Task: estimate the r²SCAN+U result for YBiNi2O6 in R3 (300 K).
Answer: cubic forces at classical thermal displacements percent of harmonic 16, four phonon percent of heat carrying phonons scattering 2 and tunnelling percent of conductivity 3

Q: What does r²SCAN give for ε-VO(PO4) in Cc (at 600 K)?
A: The cubic forces at classical thermal displacements percent of harmonic is 19, the four phonon percent of heat carrying phonons scattering is 23 and the tunnelling percent of conductivity is 24.

Q: What does r²SCAN+U give for BaLaMnNbO6 in P1 (300 K)?
A: The cubic forces at classical thermal displacements percent of harmonic is 15, the four phonon percent of heat carrying phonons scattering is 6 and the tunnelling percent of conductivity is 16.

Task: estimate the r²SCAN result for Ca2Ge7O16 in P-4b2 (600 K).
Answer: cubic forces at classical thermal displacements percent of harmonic 19, four phonon percent of heat carrying phonons scattering 23 and tunnelling percent of conductivity 50

Q: What does r²SCAN give for tetragonal Nd2MoO6 in I4_1/acd (600 K)?
A: The cubic forces at classical thermal displacements percent of harmonic is 19, the four phonon percent of heat carrying phonons scattering is 13 and the tunnelling percent of conductivity is 33.

Q: What does r²SCAN give for Ba2Bi2Si4O13 in C2/c (600 K)?
A: The cubic forces at classical thermal displacements percent of harmonic is 20, the four phonon percent of heat carrying phonons scattering is 23 and the tunnelling percent of conductivity is 53.

Q: What does r²SCAN give for Y2SiO4(CO3) in P-1 (300 K)?
A: The cubic forces at classical thermal displacements percent of harmonic is 12, the four phonon percent of heat carrying phonons scattering is 7 and the tunnelling percent of conductivity is 8.

Task: estimate the r²SCAN result for BaBOF3 in P21/c (at 600 K).
Answer: cubic forces at classical thermal displacements percent of harmonic 19, four phonon percent of heat carrying phonons scattering 25 and tunnelling percent of conductivity 30

Task: estimate the r²SCAN result for La6Sb4O12Te3 in Fd-3m (300 K).
Answer: cubic forces at classical thermal displacements percent of harmonic 16, four phonon percent of heat carrying phonons scattering 6 and tunnelling percent of conductivity 13

Task: estimate the r²SCAN+rVV10 result for Rb2Si2S5 in C2/c (300 K).
Answer: cubic forces at classical thermal displacements percent of harmonic 18, four phonon percent of heat carrying phonons scattering 16 and tunnelling percent of conductivity 34

Q: What does r²SCAN give for Gd3ScO6 in Cmc2_1 (300 K)?
A: The cubic forces at classical thermal displacements percent of harmonic is 15, the four phonon percent of heat carrying phonons scattering is 7 and the tunnelling percent of conductivity is 10.

Task: estimate the r²SCAN+U result for SrMo3O6(PO4)2 in P21/m (at 300 K).
Answer: cubic forces at classical thermal displacements percent of harmonic 14